compound	symmetry	system	theory	remark	result
Br2CuFeI2	P1	+1% biaxial strain in the (010) plane	r2SCAN+rVV10	doubtful: it relaxed to a cell whose proportions differ from the given one's by over 8%	magnetic moment 0.00 μB/atom
AsAuRb2	Cmcm	on the lattice of Cs2AuAs	GW (G0W0 from HSE06)	-	computed E_g^dir 1.729 eV